{"formula": "Cr₂AlC", "sg": "#166", "xc": "r²SCAN", "wavelength (dip in reflectance) [nm]": 440, "reflectance (dip in reflectance) [%]": 43}
{"formula": "Ca₂CrVO₆", "sg": "#12", "case": "on the lattice of Ca2CrTaO6", "xc": "r²SCAN", "mean distance to the nearest neighbour [Å]": 2.022, "mean distance from the V site to its 6 nearest neighbours [Å]": 1.912}